First-principles data

Within DFT (PBEsol), La2GaAlO6 (space group I4/m) is found to have a unit-cell volume of 224.2 Å³ and a number of atoms in the cell of 20.